Computed values

Cs4RbCuSb2 in R-3m, +2% uniaxial strain along [1-100], other dimensions held
functional: GLLB-SC
calculated band gap: 2.20 eV

CuRhLa2Ge2 in P-6m2
functional: r²SCAN
electrons per atom (filled shells, Cu 3d): 9.7
band centre from the Fermi level (filled shells, Cu 3d): -3.03 eV
electrons per atom (filled shells, Ge 4s): 1.4
band centre from the Fermi level (filled shells, Ge 4s): -8.49 eV
electrons per atom (filled shells, Ge 4p): 3.1
band centre from the Fermi level (filled shells, Ge 4p): -2.25 eV

Bi4PtPd15 in P4/mmm
functional: r²SCAN
electrons per atom (filled shells, Pd 4d): 9.3
band centre from the Fermi level (filled shells, Pd 4d): -2.76 eV
electrons per atom (filled shells, Pt 5d): 9.1
band centre from the Fermi level (filled shells, Pt 5d): -2.36 eV
electrons per atom (filled shells, Bi 6s): 1.7
band centre from the Fermi level (filled shells, Bi 6s): -11.46 eV

interface between TiN (001) and thortveitite-structured Y2Si2O7 (111)
functional: r2SCAN+rVV10 with HSE06 band edges
electron barrier: 1.70 eV

Sn2PdSc6 in P-62m
functional: r²SCAN
Curie temperature: 375 K
mean field temperature: 486 K
Curie Weiss temperature: 484 K
magnon bandwidth: 562 meV

KLi2Sc3S6 in C2/m
functional: r²SCAN
energy above hull: 53 meV/atom
cohesive energy: 4.79 eV/atom
density: 2.59 g/cm³

IrZnF6 in P-31c
functional: r²SCAN
mean spins with what they induce (Ir): 1 μB

AgBa2Sb in Fm-3m, 121Sb Mössbauer spectrum
functional: r2SCAN+rVV10
isomer shift against InSb (Sb): 0.80 mm/s
quadrupole coupling (Sb): 0.00 mm/s

Ga2AgSc2 in P4/mbm
functional: r²SCAN
elastic constant (C11): 160 GPa
elastic constant (C12): 48.3 GPa
elastic constant (C13): 68.4 GPa
elastic constant (C33): 123 GPa
elastic constant (C44): 72.0 GPa
elastic constant (C66): 62.4 GPa

C2H6ClCuN7 in P21/c
functional: r2SCAN+rVV10
nearest neighbours (N–H): 1.02 Å
nearest neighbours (C–H): 1.09 Å
nearest neighbours (N–N): 1.14 Å
nearest neighbours (C–Cl): 1.81 Å
nearest neighbours (Cu–N): 1.99 Å

PtNi2Zr5 in I4/mcm
functional: r²SCAN
states at the Fermi level per eV per atom of its element (Zr 4d): 1.23
states at the Fermi level per eV per atom of its element (Ni 3d): 0.65
states at the Fermi level per eV per atom of its element (Pt 5d): 0.24

Ca4NiSe6 in R-3c
functional: r²SCAN
shear modulus (Hill average): 15.52 GPa
Young's modulus (Hill average): 40.31 GPa
elastic constant C11: 61.52 GPa
elastic constant C12: 25.59 GPa
elastic constant C13: 14.27 GPa